Computed values

With PBEsol, we obtain for Pd5PbGe (R3m) a cell volume V (hexagonal axes, 21 atoms) of 363.6 Å³.
Calculations on PtCu2Al (R-3m) with PET-OMat-S (machine-learned potential) yield a cell volume V (hexagonal axes, Z = 6) of 319.2 Å³.
Calculations on K2TaNbO6 (Fm-3m) with PBEsol yield a cell volume V of 504.4 Å³, a number of formula units Z of 4 and a volume per atom of 12.61 Å³.
Calculations on Y3LuNi4Sb4 (P-43m) with PET-OMat-S (machine-learned potential) yield a cell volume V of 253.8 Å³, a number of atoms in the cell of 12 and a volume per atom of 21.15 Å³.
With r2SCAN, we obtain for YbAc2Mg (Fm-3m) a cell volume V (16 atoms) of 596.0 Å³.
Calculations on cubic CsCdBr3 with PET-MAD-S 1.6 (machine-learned potential) yield a cell volume V of 169.5 Å³, a number of atoms in the cell of 5 and a volume per atom of 33.89 Å³.
With TM, we obtain for InZn (Fd-3m) a cell volume V of 321.4 Å³ and a number of atoms in the cell of 16.
With r²SCAN+rVV10, we obtain for RbCeCuTe4 (P4/nmm) a cell volume V of 429.9 Å³ and a number of atoms in the cell of 14.